Simulation summary

compound & space group & theory & result \\
\hline
Zr$_2$PS & R3m & r2SCAN & root-mean-square Fermi velocity 4.29 10⁵ m/s; plasma frequency along a 4.02 eV; plasma frequency along b 4.02 eV; plasma frequency along c 4.63 eV \\
HfZr$_5$N$_5$ & C2/m & r2SCAN & root-mean-square Fermi velocity 4.65 10⁵ m/s; plasma frequency along a 3.46 eV; plasma frequency along b 4.47 eV; plasma frequency along c 4.74 eV; ratio of the middle to the lowest plasma frequency 1.4 \\